Simulation summary

Compound & Symmetry & System & Method & Remark & Result & measured \\
\hline
GaPdLi$_2$ & #216 & - & DFT-PBEsol & - & volume 13.6 Å³ per atom & - \\
Fe$_5$Li$_3$O$_8$ & #12 & start: HSE06 & G₀W₀@HSE06 & - & exchange splitting of the conduction band minimum from G0W0 on top of HSE06 2.87 eV; VBM spin splitting (G0W0, HSE06 starting point) 0.74 eV & - \\
CrMnCuO$_4$ & #10 & - & r2SCAN+U & - & magnetic moment 0.86 Bohr magnetons per atom & - \\
SrBr$_2$ & #12 & - & DFT (r2SCAN) & - & crystallographic density D$_x$ 3.73 g cm⁻³; energy above the convex hull of competing phases 20 meV per atom; cohesive energy of the solid 3.89 eV/atom & SrBr2 (P4/n): cohesive energy 3.81 eV per atom; SrBr2 (tetragonal, P4/n): density 4.216 g/cm³ (298 K) \\
TiBe2B2 & P-3m1 & - & linear response in r2SCAN & - & λ$_{ep}$ 0.58 & - \\
Zr$_2$GaLu$_3$F$_{20}$ & #5 & - & DFT (r2SCAN) & - & optical dielectric constant 2.21; wavenumber of the lowest optical phonon at the Γ point 30 1/cm; max. Gamma-point phonon frequency (incl. LO/TO splitting) 668 1/cm & - \\
ScIn$_2$N$_3$ & #164 & fixed In$_2$AlN$_3$ cell & hybrid DFT (HSE06) & - & computed energy band gap 2.83 eV & - \\
BiLi$_3$BrCl$_5$ & #1 & - & DFT-PBEsol & - & crystallographic density D$_x$ 3.61 g cm⁻³ & - \\
HfWN & P3m1 & - & DFT (r2SCAN) & - & ΔE$_f$ -0.72 eV/atom & - \\
Mn2SeTe & Cm & - & DFT-PBEsol & - & smallest first-neighbour distance of tellurium 2.640 Å; largest Te–ligand distance in the first coordination shell 2.674 Å & - \\
In$_4$AsN$_3$ & #215 & - & DFT-PBEsol & - & Hill-averaged shear modulus G$_H$ 36.49 GPa; E$_{VRH}$ 97.99 GPa; max. Γ phonon freq. (computed cell) 466.1 1/cm; energy of mixing ΔE$_{mix}$ (reference states: InAs and InN, both in space group F$\bar{4}$3m) 174.9 meV per atom; ν (Hill average) 0.343; empirical Vickers hardness estimate 5.511 GPa & - \\
Rb2CdI4 & P21/m & - & r2SCAN+rVV10 & - & crystallographic density D$_x$ 4.20 g cm⁻³; energy above the convex hull of competing phases 5 meV per atom; cohesive energy of the solid 2.55 eV/atom & - \\
Al3InSb2As2 & Pmm2 & - & PBE+D3 & - & electron effective mass m* 0.07 mₑ & - \\
TaSbO$_3$ & #216 & - & r2SCAN+D4 & - & ΔE$_f$ -2.22 eV/atom & - \\
NiCs$_2$SbAs & #38 & - & DFT (r2SCAN) & - & crystallographic density D$_x$ 4.90 g cm⁻³; energy above the convex hull of competing phases 37 meV per atom; cohesive energy of the solid 2.79 eV/atom & - \\
MgIn2Te4 & I-4 & - & r2SCANh & - & volume 36.0 Å³ per atom & - \\
Al$_2$In$_3$As$_4$Sb(11$\bar{2}$0) surface & #160 & d$_{slab}$ = 8.6 Å & DFT-PBE & - & surface ionization potential (IP) 4.94 eV & - \\
PdSeS & Pc & - & vdW-DF3-opt2 & - & crystallographic density D$_x$ 5.91 g cm⁻³; energy above the convex hull of competing phases 39 meV per atom & - \\
LiTi$_2$ & #194 & - & DFT-PBEsol & - & crystallographic density D$_x$ 3.602 g cm⁻³; average nearest-neighbor distance 2.634 Å; a-axis length 4.405 Å; lattice constant c 5.633 Å; average distance from the Li site to its 11 nearest neighbors 2.792 Å & - \\
Ga$_3$InAsP$_3$ & #25 & - & hybrid DFT (HSE06) & - & computed direct gap E$_g$^dir 1.65 eV; crystallographic density D$_x$ 4.60 g cm⁻³; energy above the convex hull of competing phases 38 meV per atom & - \\
BaGeN$_2$ & #64 & - & DFT-PBE & - & crystallographic density D$_x$ 5.82 g cm⁻³; energy above the convex hull of competing phases -59 meV per atom; cohesive energy of the solid 4.53 eV/atom & - \\
rock-salt LaP & Fm-3m & at 8 GPa & BLYP & without LO-TO splitting & top zone-centre optical mode 180 1/cm & - \\
TlK$_3$O$_2$ & #44 & - & DFT (r2SCAN) & - & computed direct gap E$_g$^dir 1.16 eV & - \\
CaFe2O4 & P21/m & - & r2SCAN+U & - & crystallographic density D$_x$ 4.19 g cm⁻³; energy above the convex hull of competing phases 37 meV per atom & CaFe2O4 (Pnma): density 4.68 g/cm³ \\